Calculated properties

Q: What does r2SCAN+U, harmonic, at constant volume give for orthorhombic FeLi₂Ni₅O₈ in #65?
A: The harmonic heat capacity at 298 K by r2SCAN+U is 318 J/(mol K).